| Formula | Symmetry | Theory | Electron count per formula unit in the interstitial region |
|---|---|---|---|
| Sr12Cu6In | Im-3, cubic | r²SCAN | 1.15 |
| Cs6AlS4 | P63mc | r²SCAN+rVV10 | 0.30 |
| Gd2Ag | I4/mmm | r²SCAN | 0.03 |
| Y2ScCu | P4mm, tetragonal | r²SCAN | 0.06 |
| Dy3Ni6Si2 | Im-3m, cubic | r²SCAN | 0.17 |
| SrCa2MgNi | P4/mmm, tetragonal | r²SCAN | 0.33 |